{"compound": "HfTaRe", "space_group": "P4/nmm", "method": "DFT (r2SCAN)", "unit-cell volume [Å³]": 107.8, "number of formula units Z": 2}